Formula, Space group, Theory, Result
ordered Cd0.5Zn0.5SiP2, I-4, r2SCAN, incompressibility 88 GPa
Si16BC14N, P-42m, r2SCAN, formation energy from the elements -0.31 eV atom⁻¹
CsCoS2, Immm, PBEsol, density of electronic states g(E) within roughly 0.2 eV on either side of the Fermi level 0.683 states/eV per atom; degree of spin polarisation around E_F -34.66 %; maximum local spin moment 0.444 μ_B
ScAuZn3, Imm2, r2SCAN, CIE L* 79; CIELAB a* 3; b* value -3; CIELAB chroma 4